Computed values

formula, symmetry, theory, result
Ra2CoMoO6, Fm-3m, r2SCAN+U, unit-cell volume (40 atoms) 556.8 Å³
ZnCd3Ga2N2O4, P1, HSE06, unit-cell volume 165.4 Å³; number of atoms in the cell 12
Al3Rh3NiPd2Zn3, Imm2, PBEsol, unit-cell volume (Z = 2) 314.5 Å³
LuPaO4, R-3m, r2SCAN, unit-cell volume (hexagonal axes) 229.0 Å³; number of atoms in the cell 18
Ni2RhP, I-4, r2SCAN, unit-cell volume (Z = 8) 375.7 Å³
Hf3Zr3Sn2, Pmmm, r2SCAN, unit-cell volume 175.4 Å³; number of formula units Z 1; volume per atom 21.92 Å³
AgCo2Se4, Fd-3m, r2SCAN+rVV10, unit-cell volume 1055 Å³; number of atoms in the cell 56; volume per atom 18.84 Å³
hexagonal beryllium nitride, -, TM, unit-cell volume 67.67 Å³; number of formula units Z 2; volume per atom 6.767 Å³
CsRbGe2Cl6, Pm, PBE, unit-cell volume (10 atoms) 360.1 Å³
Mg4Hg2Te3S3, P1, HSE06, unit-cell volume (12 atoms) 343.3 Å³; volume per atom 28.61 Å³
rhombohedral GeSe, R3m, rev-vdW-DF2, "unit-cell volume (hexagonal axes, Z = 3) 138.9 Å³; volume per atom 23.15 Å³"
Pd4PtNi5, C2/m, SevenNet-0 (machine-learned potential), unit-cell volume (20 atoms) 266.0 Å³